{"compound": "orthorhombic Ta3W3Mo2", "space_group": "Cmm2", "method": "N12", "remark": "doubtful: it includes the strain energy of another functional's geometry", "formation energy [eV atom⁻¹]": -0.05}
{"compound": "Ti4TaCo3", "space_group": "P4/mmm", "method": "r2SCAN+rVV10", "remark": "doubtful: a missing or small moment may come from starting with too little spin, or none", "formation energy [eV atom⁻¹]": -0.21}
{"compound": "orthorhombic Na2BeTe2", "space_group": "Ibam", "method": "r2SCAN+rVV10", "formation energy [eV atom⁻¹]": -0.83}
{"compound": "WNi2Si3", "space_group": "R3m", "method": "HSE06", "remark": "doubtful: it includes the strain energy of another functional's geometry", "formation energy [eV atom⁻¹]": -0.13}
{"compound": "chalcopyrite magnesium silicon arsenide", "space_group": "I-42d", "method": "HSE06", "formation energy [eV atom⁻¹]": -0.39}
{"compound": "monoclinic Ba2Sr4Se3Te3", "space_group": "C2/m", "method": "r²SCAN", "formation energy [eV atom⁻¹]": -2.20}
{"compound": "cubic Y3Si", "space_group": "Pm-3m", "method": "AM05", "formation energy [eV atom⁻¹]": -0.30}
{"compound": "tetragonal Mg5PdCd4Si10P20", "space_group": "I-4", "method": "r²SCAN", "formation energy [eV atom⁻¹]": -0.39}
{"compound": "TiPd4", "space_group": "I4/m", "method": "HSE06", "remark": "doubtful: it includes the strain energy of another functional's geometry", "formation energy [eV atom⁻¹]": -0.59}
{"compound": "rhombohedral SrAg2PbCl6", "space_group": "R-3", "method": "SCAN+rVV10", "formation energy [eV atom⁻¹]": -1.46}
{"compound": "tetragonal In4PbBi3", "space_group": "I4/mcm", "method": "r2SCAN+rVV10", "formation energy [eV atom⁻¹]": 0.02}
{"compound": "orthorhombic silver zinc tin sulfide", "space_group": "Aem2", "method": "MACE-MPA-0 (machine-learned potential)", "formation energy [eV atom⁻¹]": -0.38}
{"compound": "Ta5N6", "space_group": "P63/mcm", "method": "r²SCAN", "formation energy [eV atom⁻¹]": -1.31}
{"compound": "trigonal TiTa2", "space_group": "P-3m1", "method": "r2SCAN+rVV10", "formation energy [eV atom⁻¹]": 0.06}
{"compound": "hexagonal Li3La3PbSn2", "space_group": "P-62m", "method": "r²SCAN", "formation energy [eV atom⁻¹]": -0.76}
{"compound": "hexagonal CaAgP", "space_group": "P63/mmc", "method": "r²SCAN", "formation energy [eV atom⁻¹]": -0.85}
{"compound": "hexagonal Hf6PdSn2", "space_group": "P-62m", "method": "r²SCAN", "formation energy [eV atom⁻¹]": -0.43}
{"compound": "monoclinic PtCuZn3", "space_group": "C2/c", "method": "AM05", "remark": "doubtful: it includes the strain energy of another functional's geometry", "formation energy [eV atom⁻¹]": -0.29}
{"compound": "tetragonal lanthanum copper oxytelluride", "space_group": "P4/nmm", "method": "r²SCAN", "formation energy [eV atom⁻¹]": -2.08}
{"compound": "orthorhombic CaNiPdGeSi", "space_group": "Pma2", "system": "superlattice period 2 + 2", "method": "HSE06", "formation energy [eV atom⁻¹]": -0.68}
{"compound": "Zn2HgSe2Te", "space_group": "Cm", "method": "HSE06", "formation energy [eV atom⁻¹]": -0.60}
{"compound": "trigonal CsPbCrCl6", "space_group": "P312", "method": "r2SCAN+U+rVV10", "formation energy [eV atom⁻¹]": -1.57}
{"compound": "LaAg4In", "space_group": "F-43m", "method": "vdW-DF", "remark": "doubtful: it includes the strain energy of another functional's geometry", "formation energy [eV atom⁻¹]": -0.21}
{"compound": "orthorhombic YAgBr2Cl2", "space_group": "Cmmm", "method": "HSEsol", "formation energy [eV atom⁻¹]": -1.68}